Calculated properties

MnCr₂Te₄ (space group #2) | LDA | total magnetic moment per formula unit: 0.00 μB
TiTa₂Co₉ (space group #123) | r2SCAN | net magnetic moment: 6.42 μB per formula unit